r2SCAN+rVV10 gives the (103) surface plane of bismuth indium telluride BiIn2Te3 [Immm, #71] an E_surf of 0.36 J/m^2.
DFT (r2SCAN) predicts that the Ti-Nb-In compound Ti2NbIn [Cmcm, #63] has a mean interband ε″ (800–2500 nm) of 43.
r2SCAN+rVV10 gives Rb6GaAs3 [P21/m] a convex hull distance ΔE_hull of 0.0 meV per atom, a cohesive energy Ec of 2.28 eV per atom and a density ρ of 3.98 g cm⁻³.
DFT (r2SCAN) predicts that the Ca-Ag-In-Sn compound Ca2Ag3InSn4 [P-4m2, #115] (remark: metallic, and in good metals electrons carry most of the heat) has a bulk/shear modulus ratio of 2.63, a longitudinal sound velocity of 3.66 km s⁻¹, a shear sound velocity of 1.84 km s⁻¹, a Debye-averaged speed of sound of 2.06 km s⁻¹, a Debye temperature of 210 K and a minimum lattice thermal conductivity of 0.48 W/mK.
DFT (r2SCAN) gives a largely disordered ReY electrode on a-HfO2 (remark: a learned potential made the glass) a separated-electrode WF of 2.940 eV and an ideal work of separation with unrelaxed surfaces of 4.251 J/m^2.
PET-OMat-S (machine-learned potential) predicts that the Mg-Rh compound Mg2Rh [P-3m1, #164] has a G_VRH of 29.83 GPa, a Young's modulus E in the Hill approximation of 79.64 GPa, a second-order elastic constant C11 of 145.3 GPa, a second-order elastic constant C12 of 66.37 GPa, a second-order elastic constant C13 of 38.50 GPa and a second-order elastic constant C33 of 147.8 GPa.
DFT (r2SCAN) gives the Zr-Ag-Au compound Zr4Ag3Au [P4mm, #99] a density of states at the Fermi energy of 0.55 per eV per atom.
r2SCAN+rVV10 and HSE06 gives the cesium gadolinium cadmium selenide CsGdCdSe3 [Cmcm, #63] a centre of the most intense infrared absorption band of 116 1/cm, an integrated intensity of the strongest infrared absorption band of 337 km/mol, a summed IR intensity ΣI_IR of 942 km/mol and an ωLO,max of 218 1/cm.
DD-r2SCANH gives C8H2Cl4O4 [C2/m, #12] (at 6 GPa) a calculated band gap of 5.35 eV.
DFT (r2SCAN) gives the sodium platinum boride Na3Pt7B2 [R-3m, #166] an average volume per atom of 16.0 Å³/atom.
r2SCAN shifted to the HSE06 gap predicts that the cobalt gallium selenide CoGaSe3 [Pnma, #62] has a calculated offset of the absorption onset above the band gap of 0.09 eV, a direct absorption onset at α = 10 μm⁻¹ of 1.98 eV, an α at 589 nm (direct transitions only) of 17 per μm and an ideal solar conversion efficiency of a 0.5 micron thick PV cell without phonon-assisted absorption of 27.0 %.
DFT (r2SCAN) gives CsWSbO6 [Ima2] an elastic tensor component C11 of 241 GPa, an elastic tensor component C12 of 67.1 GPa, an elastic tensor component C13 of 61.4 GPa, an elastic tensor component C22 of 236 GPa, an elastic tensor component C23 of 94.4 GPa and an elastic tensor component C33 of 174 GPa.